Crystal, Space group, Functional, Remark, Result
Ba3Ce4O9, R3, GGA-PBEsol, -, total spin moment 3.97 μB/formula unit
orthorhombic Ag2BaTe2, "Pnma, no. 62", r²SCAN, -, magnetic moment 0.00 μB/formula unit
orthorhombic Au2BaGeS4, "C222_1, no. 20", r²SCAN, -, magnetic moment per formula unit 0.00 μB
orthorhombic Mn(BF4)2 (manganese(II) tetrafluoroborate), "Pnma, no. 62", r2SCAN+U, -, net magnetic moment 0.00 μB per formula unit
tetragonal OsCoCa2O6, "I4/m, no. 87", AM05, another spin order may be lower, total magnetic moment 3.88 μB per formula unit
monoclinic MoSrF7, "P2_1, no. 4", r2SCAN+U, -, magnetic moment 1.00 μB/formula unit
tetragonal BiMg2I, "I-42d, no. 122", r²SCAN, -, magnetic moment per formula unit 0.00 μB
tetragonal Sc2Y2Si2N, "I4/mmm, no. 139", r²SCAN, -, total magnetic moment 0.87 μB per formula unit